Simulation summary

zinc blende chromium(II) selenide by DFT (LDA) (remark: another spin order may be lower) → total magnetic moment 4.0 μB/formula unit